DFT results

| Crystal | Space group | Theory | Result |
|---|---|---|---|
| Hf8MnTe6 | Pmmn, no. 59 | r2SCAN+rVV10 | energy above the convex hull 12 meV per atom; cohesive energy (E_coh) 5.49 eV/atom; D(EF) 0.45 per eV per atom; band-structure Sommerfeld coefficient γ_band 15.9 mJ/(mol K²); ρ_calc 10.05 g/cc; energy of formation including the spin-orbit interaction -0.686 eV/atom |
| NaNdS2 | R-3m | r2SCAN | constant-volume heat capacity at 50 K 26.8 J/(mol K); constant-volume heat capacity at 100 K 62.0 J/(mol K); constant-volume heat capacity at 200 K 87.2 J/(mol K); constant-volume heat capacity at 298 K 93.6 J/(mol K); constant-volume heat capacity at 600 K 98.4 J/(mol K); constant-volume heat capacity at 1000 K 99.2 J/(mol K) |
| Sn2Te4Y | Cmcm, no. 63 | r2SCAN+rVV10 | energy above the convex hull 86 meV per atom; cohesive energy (E_coh) 3.72 eV/atom; D(EF) 0.41 per eV per atom; band-structure Sommerfeld coefficient γ_band 6.86 mJ/(mol K²); ρ_calc 6.21 g/cc; energy of formation including the spin-orbit interaction -0.675 eV/atom |
| CrRh | Amm2, no. 38 | PBEsol+DMFT | γ 5.312 mJ/(mol K²) |